formula; space group; system; method; remark; ΔEf [eV]
Y4Zn3Ga; R-3m; neutral Y vacancy (next to 3 Ga and 5 Zn), 32-atom cell, from the pure elements; HSE06; doubtful: it includes the strain energy of another functional's geometry; 2.35